Simulation summary

Within DFT-HSE06, Ca$_5$Sn$_3$O (I4/mcm, tetragonal) is found to have a density of 3.71 g/cm3 and an energy above the lowest-energy combination of other phases of 87 meV per atom.
Rb$_5$AuH$_4$ (C2/m, monoclinic) was studied in r²SCAN+rVV10, where its V/N equals 29.3 A^3/atom.
V$_2$P$_4$S$_{13}$ (P-1, triclinic) (T = 300 K) was studied in r²SCAN+rVV10, where its frequency ω at which the normalized cumulative κ$_L$ of 100 nm grains reaches 50% equals 37 cm^-1 and its frequency ω at which the normalized cumulative κ$_L$ of 100 nm grains reaches 90% equals 163 cm^-1.
Within r²SCAN0, cubic BaZrO$_3$ is found to have a formation energy per atom of -3.66 eV atom⁻¹. As measured, BaZrO3 (Pm-3m) has a formation enthalpy of -1779.5 kJ/mol (298 K).
Within DFT-r2SCAN, Y2ScInN4 (P4/mmm) is found to have an a-axis length of 4.768 Å, a cell length c of 4.745 Å, a density of 6.058 g/cm3 and a mean nearest-neighbor separation of 2.373 Å.
Y$_4$Al$_2$O (I4/mmm, tetragonal) was studied in DFT-r2SCAN, where its weight gain in the first step of aluminum uptake equals 2.2 %.
K$_2$Cu(CO$_3$)$_2$ (Fdd2, orthorhombic) was studied in r²SCAN+U, where its maximum phonon frequency ω$_{max}$ at the Gamma point (no NAC) equals 1547 cm^-1, its relative contribution of the strongest band to the total infrared intensity equals 40 %, its integrated intensity of the strongest infrared band equals 2613 km/mol per formula unit, its volume-normalized sum of all IR mode intensities equals 42.86 km/mol per Å³ and its strongest IR peak wavenumber equals 1321 cm^-1.
Hole transport in anti-bixbyite Mg$_3$N$_2$ was studied in r²SCAN + spin-orbit coupling, where its S (300 K, doping 1e+18 cm⁻³) equals 790 μV K⁻¹, its S (300 K, doping 1e+19 cm⁻³) equals 592 μV K⁻¹, its S (300 K, doping 1e+20 cm⁻³) equals 393 μV K⁻¹ and its S (300 K, doping 1e+21 cm⁻³) equals 192 μV K⁻¹.